Computed values

Crystal, Symmetry, Functional, Remark, Result
Ba2CoOsO6, Fm-3m, r²SCAN, not the ground state, volume of the conventional unit cell 522.6 Å³; number of formula units Z 4; volume per atom 13.06 Å³
Cu3AgCo2, #6, PBEsol, -, volume of the conventional unit cell (Z = 1) 71.84 Å³; volume per atom 11.97 Å³
CrHf2N3, #164, PET-OMat-S (machine-learned potential), not the ground state, volume of the conventional unit cell (6 atoms) 63.71 Å³
sinoite (Si2ON2), -, PBE, -, volume of the conventional unit cell 243.4 Å³; number of atoms in the cell 20